Simulation summary

F₅O₅Te₂Ti₂ (P2₁/m, #11) was studied in r2SCAN+U+rVV10, where its volume per atom equals 14.0 A^3/atom.